tetragonal FeO (P42/mmc) by r²SCAN+U → volume of the conventional unit cell (4 atoms) 48.76 Å³
trigonal SnGe2 (P-3m1) by PBE → unit-cell volume 168.3 Å³, number of formula units Z 2
tetragonal Y2Pd5Si2 (P4/mmm) by r²SCAN+SOC → cell volume V 153.4 Å³, number of atoms in the cell 9, volume per atom 17.05 Å³
tetragonal FeSe (P4/nmm) by rev-vdW-DF2 (remark: doubtful) → conventional cell volume (Z = 2) 72.71 Å³
trigonal CaBi2O6 (P-31m) by r2SCAN → conventional cell volume 132.6 Å³, number of atoms in the cell 9, volume per atom 14.73 Å³
Hg2ZnSe3 (P-3m1) by PET-OMAD-S (machine-learned potential) → unit-cell volume (Z = 1) 127.3 Å³
cubic LiYAuIn (F-43m) by MS-B86bl → unit cell volume (16 atoms) 318.1 Å³, volume per atom 19.88 Å³
CuPt-ordered Ga2AsSb by PBE → cell volume V (hexagonal axes) 322.3 Å³, number of formula units Z 3
triclinic CuFe2V3O12 (P-1) by r²SCAN+U → cell volume (36 atoms) 462.6 Å³
W4SSe7 (P3m1) by GFN1-xTB (tight binding) → unit cell volume 223.0 Å³, number of formula units Z 1, volume per atom 18.58 Å³
cubic Sc2ZnAl (Fm-3m) by LAK → cell volume V 311.6 Å³, number of atoms in the cell 16
cubic Sm2Fe8Co13B6 (Fm-3m) by PBE → unit-cell volume 1252 Å³, number of formula units Z 4, volume per atom 10.79 Å³
Pb4GeTe5 (I4/mmm) by PBEsol → cell volume 640.1 Å³, number of formula units Z 2
3R-LaCuO2 by PBEsol → unit cell volume (hexagonal axes, Z = 3) 212.2 Å³
paraelectric LiNbO3 (R-3c) by LDA → conventional cell volume (hexagonal axes) 311.2 Å³, number of atoms in the cell 30
orthorhombic WFe3Al2 (Cmmm) by r2SCAN → volume of the conventional unit cell (12 atoms) 145.3 Å³
orthorhombic K2TlCl3 (Cmmm) by r²SCAN+rVV10 → unit-cell volume 317.8 Å³, number of atoms in the cell 12, volume per atom 26.48 Å³
Ba4Lu2Ti2O11 (Fmm2) by HSE06 → unit cell volume 1188 Å³, number of atoms in the cell 76
monoclinic PdP2 (C2/c) by PBEsol → volume of the unit cell 196.7 Å³, number of atoms in the cell 12
eta-AuSn4 (Ccce) by vdW-DF → unit cell volume 575.3 Å³, number of formula units Z 4
tetragonal NbCoSi2 (P4/nmm) by r2SCAN → volume of the conventional unit cell 109.0 Å³, number of formula units Z 2
rhombohedral BaMg(CO3)2 (R-3m) by r²SCAN+rVV10 → unit cell volume (hexagonal axes) 357.9 Å³, number of atoms in the cell 30
MgPtZn (Pm) by vdW-DF2 → unit-cell volume (Z = 2) 102.6 Å³
CsRbGeBr4 (I4mm) by r²SCAN+D3(BJ)-ATM → volume of the conventional unit cell 521.5 Å³, number of atoms in the cell 14, volume per atom 37.25 Å³
trigonal Li2RuZn3 (P-3m1) by r2SCAN → unit-cell volume 81.06 Å³, number of formula units Z 1, volume per atom 13.51 Å³
cubic Li2RhGa (F-43m) by PET-OMat-S (machine-learned potential) → cell volume 215.9 Å³, number of atoms in the cell 16, volume per atom 13.50 Å³
monoclinic RuVO4 (P21) by r2SCAN → unit-cell volume (Z = 2) 120.2 Å³
Mn3Au4 (I4/mmm) by r2SCAN → unit cell volume 232.1 Å³, number of atoms in the cell 14, volume per atom 16.58 Å³
monoclinic YSc2InN4 (C2/m) by PBEsol → volume of the unit cell 197.1 Å³, number of atoms in the cell 16
hexagonal Y3CdAl3Ge2 (P-62m) by HSE03 → volume of the unit cell (Z = 1) 188.7 Å³
MnP-type PdSi by LDA → volume of the conventional unit cell (Z = 4) 114.2 Å³, volume per atom 14.28 Å³
tetragonal CdAl2Se4 (I-42m) by PBEsol → unit cell volume (14 atoms) 349.9 Å³